r2SCAN+rVV10 predicts that LuY5ZrN6F2 (space group #160) has a volume of the conventional unit cell (hexagonal axes, Z = 3) of 618.8 Å³ and a volume per atom of 13.75 Å³.
SevenNet-l3i5 (machine-learned potential) predicts that strontium metatantalate (SrTa2O6) (space group #123) has a cell volume (9 atoms) of 126.6 Å³ and a volume per atom of 14.07 Å³.